DFT results

| Formula | Symmetry | Case | Theory | Remark | Result |
|---|---|---|---|---|---|
| Ga$_2$Au$_2$AgCa | P$\bar{3}$m1, No. 164 | - | DFT (r2SCAN) | - | field gradient Vzz (Ga) 8.23 ×10²¹ V/m²; field gradient's asymmetry (Ga) 0.00; quadrupole coupling size (Ga) 34.0 MHz; highest NQR line (Ga) 17.0 MHz |
| Ga$_3$RhTi | Pm$\bar{3}$m, No. 221 | - | DFT (r2SCAN) | - | log moment slope with log volume 3.14; hydrostatic bulk modulus 140 GPa |
| double perovskite La$_2$MgGeO$_6$ | - | neutral Mg-on-La antisite defect, 30-atom simulation cell, with respect to the elemental phases | SCAN+rVV10 | doubtful: it includes the strain energy of another functional's geometry | defect formation energy 6.06 eV |
| WAl$_6$O$_{12}$ | R$\bar{3}$, No. 148 | - | DFT (r2SCAN) | - | bulk modulus 258 GPa; shear modulus 170 GPa; Young's modulus 417 GPa |
| CdBeSi$_2$P$_4$ | I$\bar{4}$, No. 82 | Si-on-Be antisite defect, at the chemical potential limit most favorable to the defect | r²SCAN with HSE06 band edges | further charges may be stable | formation energy with Fermi level at valence band top (charge +2) -1.38 eV; formation energy with Fermi level at valence band top (charge +1) -0.17 eV; formation energy with Fermi level at valence band top (charge 0) 1.51 eV |
| half-Heusler YPdBi | F-43m | (111) surface, ending in Bi over Pd, from the bulk band edges | DFT (r2SCAN) | - | surface electron affinity 4.50 eV |
| Cu$_2$AgRbCl$_4$ | I222, No. 23 | - | r²SCAN + SOC | - | valence spin splitting 0.00 meV; conduction spin splitting 0.00 meV |
| ZnF6 | P-1 | - | r²SCAN+rVV10 | - | bulk modulus 25 GPa |
| Fe8Co2Si | C2/m | - | DFT (r2SCAN) | - | net moment 2.21 μB per atom |
| Co2Al9 | P21/c | at 300 K | DFT (r2SCAN) | - | frequency below which heat is carried (50%) 78 cm-1; frequency below which heat is carried (90%) 184 cm-1 |
| Ru$_{19}$La$_5$P$_{12}$ | P$\bar{6}$2m, No. 189 | - | DFT (r2SCAN) | - | volume 15.4 Å³ per atom |
| C$_4$H$_{14}$Cl$_2$NO$_8$Sm | P2$_1$, No. 4 | - | r²SCAN+rVV10 shifted to the HSE06 gap | - | refractive index at long wavelengths 1.60; electronic permittivity 2.57; refractive index at 589 nm 1.62; birefringence at long wavelengths 0.047; birefringence at 589 nm 0.050; Abbe number 56 |
| ZnRh$_3$Sr$_2$ | R$\bar{3}$m, No. 166 | - | DFT (r2SCAN) | - | elastic constant (C11) 158 GPa; elastic constant (C12) 82.5 GPa; elastic constant (C13) 61.9 GPa; elastic constant (C33) 169 GPa; elastic constant (C44) 29.7 GPa; elastic constant (C14) 3.3 GPa |
| In3AlSb4 | P-43m | Sb vacancy | r²SCAN+rVV10 with HSE06 band edges | further charges may be stable | transition level above valence band (+1/-1) 0.38 eV; transition level below conduction band (+1/-1) 0.46 eV |
| CuRuLa$_2$ | P2$_1$/m, No. 11 | - | DFT (r2SCAN) | - | states at the Fermi level per eV per atom of its element (La 5d) 0.65; states at the Fermi level per eV per atom of its element (La 4f) 0.061; states at the Fermi level per eV per atom of its element (Ru 4d) 0.29; states at the Fermi level per eV per atom of its element (Cu 3d) 0.065 |
| MgAl2GeN4 | Pmn21 | - | DFT (r2SCAN) | - | volume 11.0 Å³ per atom |